Computed values

Formula & Space group & Theory & Crystallographic density Dx [g/cm^3] \\
\hline
La2Ni3IrGe4 & P4mm & r²SCAN & 8.83 \\